1. ordered Sr$_{0.5}$Ca$_{0.5}$Se$_{2}$ [P2/c, #13]: SevenNet-0 (machine-learned potential) lowest ω$_{opt}$(Γ) (< 0 if imaginary) 28.93 cm⁻¹
2. Na3Ca2BiO6 [Fddd]: r²SCAN electron–LO-phonon coupling constant α$_{e}$ 2.11, binding energy of the electron polaron 128 meV, conduction-band polaron mass 0.79 m0, α$_{h}$ 6.01, mean polar LO phonon energy 59 meV
3. TaTeO$_{5}$ [P1, #1]: r²SCAN (remark: signs depend on the cell's orientation) ionic contribution to the clamped EO tensor element r$_{62}$ -8.04 pm/V, ionic contribution to the clamped EO tensor element r$_{53}$ -4.82 pm/V, ionic contribution to the clamped EO tensor element r$_{21}$ -4.11 pm/V, ionic contribution to the clamped EO tensor element r$_{32}$ -4.47 pm/V, ionic contribution to the clamped EO tensor element r$_{11}$ -3.62 pm/V, ionic contribution to the clamped EO tensor element r$_{31}$ -2.44 pm/V
4. LaBN$_{2}$ [P2$_{1}$, #4]: r²SCAN shear modulus 55 GPa, Young's modulus E 144 GPa
5. LiAlB$_{14}$ [Imma, #74]: r²SCAN effective mass of electrons 0.43 m0
6. P6$_{3}$mc AlN(0001)A/P-3m1 HfS$_{2}$(0001) junction: r²SCAN+rVV10 interface separation energy 1.21 J/m², shortest distance across the interface 1.70 Å, interfacial dipole energy -1.29 eV
7. AgCuZnSiSe4 [I-4], -0.5% biaxial strain in the (100) plane: HSE12 lowest ω$_{opt}$(Γ) (< 0 if imaginary) 52.10 cm⁻¹
8. Pm-3m LaAlO3(110) on F-43m InP(110): r²SCAN+rVV10 interface separation energy 0.551 J/m², shortest distance across the interface 2.15 Å, interfacial dipole energy -0.212 eV
9. Ti4Ta4SiGe3 [Amm2], +2.4% biaxial strain in the (100) plane: HSE V/N 17.5 Å³/atom
10. Y$_{2}$NiB$_{4}$O$_{10}$ [P2$_{1}$/c, #14], 300 K: r²SCAN+U third-order anharmonic force in classically sampled thermal configurations as a percent of the harmonic force 11, percent 4-phonon contribution to τ⁻¹ of heat-carrying phonons 2, off-diagonal contribution to lattice thermal conductivity in percent 4
11. CoAl$_{4}$ [Cmmm, #65]: r²SCAN Co 3d orbital occupancy per atom 8.1, Co 3d-band center vs. E$_{F}$ (occupied states) -1.92 eV, Al 3p orbital occupancy per atom 2.1, Al 3p-band center vs. E$_{F}$ (occupied states) -4.06 eV
12. C$_{8}$H$_{24}$Ge$_{2}$InP [P-1, #2]: r²SCAN+rVV10 shifted to the HSE06 gap refractive index for 589 nm light polarised at an angle of 37° to the b-axis 1.78, index of refraction at 589 nm along a principal axis tilted 52° from a 1.79, index of refraction at 589 nm along a principal axis tilted 48° from a 1.80
13. Ca$_{2}$ZnAs$_{2}$ [Cmc2$_{1}$, #36]: r²SCAN stiffness matrix element C$_{11}$ 127 GPa, stiffness matrix element C$_{12}$ 35.3 GPa, stiffness matrix element C$_{13}$ 30.3 GPa, stiffness matrix element C$_{22}$ 91.3 GPa, stiffness matrix element C$_{23}$ 35.0 GPa, stiffness matrix element C$_{33}$ 65.4 GPa
14. Ba$_{5}$Ti$_{2}$N$_{6}$(001) slab [P-1, #2], Ba-terminated, with Ba and BaN beneath, from the bulk band edges: HSE (remark: The ionisation energy lies outside the usual range, so it may be wrong) valence band maximum below the vacuum level 1.52 eV
15. C4H5BrClN3 [P-1], +1.5% biaxial strain in the (001) plane: rVV10 total energy per atom referenced to zero strain 0.462 meV per atom, average in-plane stress (tensile positive) 0.383 GPa
16. crystalline W3MoC4 on amorphous HfO2 with 2 O/nm² between them: r²SCAN with HSE06 band edges (remark: a learned potential made the glass; doubtful) Schottky barrier to the valence band 3.403 eV
17. BaMgRu$_{2}$O$_{8}$ [I-4, #82]: r²SCAN (remark: doubtful: the cell and its end members may not have kept one structure) ΔE$_{mix}$ vs. I41/a BaRuO$_{4}$ and I41/a MgRuO$_{4}$ 115.4 meV per atom
18. R3m GeTe(11-20)/P4$_{2}$/nmc HfO$_{2}$(001) junction: r²SCAN+rVV10 interface separation energy 0.334 J/m², shortest distance across the interface 2.42 Å, interfacial dipole energy -0.0599 eV
19. Cu3TaS4 [Pmn21]: r²SCAN hull distance 64 meV per atom, cohesive energy of the solid 4.59 eV per atom, theoretical density 5.53 g cm⁻³, heat of formation with spin-orbit effects included -0.656 eV per atom
20. La$_{4}$MnSe$_{7}$ [Cm, #8]: r²SCAN+rVV10 m$_{e}$* along b 0.41 m0, effective mass of electrons along the crystallographic a axis 0.71 m0, effective electron mass along c* 1.8 m0
21. TiCoB3 [Cmcm], (110) surface, ending in Ti over Co: r²SCAN isotropic surface stress f (tensile positive) 1.6 N/m
22. Tutton salt Rb$_{2}$Mn(SO$_{4}$)$_{2}$·6H$_{2}$O: r²SCAN+U constant-volume specific heat capacity at 298 K 0.793 kJ/(kg K)
23. SrRuZn$_{3}$ [C2/m, #12]: r²SCAN spectral reflectance R(λ) at 450 nm 48 %, spectral reflectance R(λ) at 550 nm 50 %, spectral reflectance R(λ) at 633 nm 50 %, spectral reflectance R(λ) at 650 nm 50 %
24. RuRhInSb4 [Pc]: r²SCAN+rVV10 V/N 22.5 Å³/atom